Calculated properties

formula, symmetry, case, method, remark, result
hexagonal Ge1 Ir1 Sr1, "P63/mmc, no. 194", -, r²SCAN, -, interband ε2 (0.5 eV) 36; interband ε2 (0.75 eV) 12; interband ε2 (1 eV) 7.2; interband ε2 (1.25 eV) 3.5; interband ε2 (1.5 eV) 8.7; interband ε2 (2 eV) 14
marcasite-type osmium ditelluride, -, "substitutional fluorine impurity at the tellurium site, growth conditions giving the lowest defect formation energy", r²SCAN with HSE06 band edges, further charges may be stable, formation energy with Fermi level in mid gap 3.14 eV
SrCd5Cl12, C2/m, -, r²SCAN+rVV10, -, computed band gap 4.2 eV
orthorhombic GeTe (germanium telluride), "Cmc21, no. 36", -, HSE06 with spin-orbit coupling, -, excess of the least direct gap over the band gap by HSE06 with spin-orbit coupling 0.23 eV; narrowing of HSE06's band gap by spin-orbit coupling 0.13 eV
tetragonal Ge1 Hf1 N2 O1, "I4mm, no. 107", -, HSE, -, density 6.511 g/cm³; mean distance to the nearest neighbour 1.885 Å; lattice constant a 3.806 Å; lattice constant c 10.39 Å; mean distance from Ge to its 5 nearest neighbours 1.955 Å
tetragonal Bi1 Sb2 Sc4, "I-42d, no. 122", "neutral antimony-site vacancy, supercell of 28 atoms", r²SCAN+SOC, -, density of states within about 0.4 eV of the Fermi level 1.072 states/eV per atom
tetragonal Cu1 Hf2 Ti1, "P4/mmm, no. 123", -, r²SCAN, -, states at the Fermi level per eV per atom of its element (Hf 5d) 0.82; states at the Fermi level per eV per atom of its element (Ti 3d) 0.53; states at the Fermi level per eV per atom of its element (Cu 3d) 0.078
antiperovskite Yb3PbO, -, -, r²SCAN, -, mean Bader basin volume (Yb) 17.7 Å³; mean Bader basin volume (Pb) 43.7 Å³; mean Bader basin volume (O) 13.1 Å³
BaNb4O6, P4/mmm, "(101) surface, ending in NbO2 over BaNb", r²SCAN, -, work function 2.7 eV
triclinic ordered VBr2.5Cl0.5, "P1, no. 1", -, r²SCAN+U+rVV10 shifted to the HSE06 gap, -, computed onset above band gap 0.15 eV; onset of direct absorption at 10 per μm 2.86 eV; direct absorption at 589 nm 0.00 per μm; efficiency of an ideal solar cell 0.5 μm thick by direct absorption 8.4 %
monoclinic ordered Hf0.5Ti0.5O2, "P2/c, no. 13", (111) face, r²SCAN+U, -, surface ionization energy 7.4 eV
molybdenite (molybdenum disulfide), "P63/mmc, no. 194", substitutional tantalum impurity at the molybdenum site neighboring a molybdenum-site vacancy, HSE, -, transition level above valence band (0/-1) 0.15 eV; transition level below conduction band (0/-1) 1.29 eV